Formula; Symmetry; Theory; Bulk elastic modulus [GPa]
mercury beryllium telluride Hg2BeTe3; Cc; DFT-r2SCAN; 45
K2AuCoO4; Pm; DFT-r2SCAN; 38
Hf3CO4; Cmcm; DFT-r2SCAN; 192
hexagonal antiperovskite Ba3SbN; -; r2SCAN+rVV10; 31
Ag3Al; P4/nmm; DFT-r2SCAN; 102
C9H13ClNO2P; P-1; r2SCAN+rVV10; 10
intermetallic Sc3Zn2Sn; Cmmm; DFT-r2SCAN; 78
intermetallic Zr4Co7Sn4; I-42m; DFT-r2SCAN; 145